Compound  Symmetry  System  Method  Remark  Energy of substitution [eV]
MgMoN2  P63/mmc  Ca substituting for Mg, 1 in 8  hybrid DFT (HSE06)  doubtful: it includes the strain energy of another functional's geometry  0.62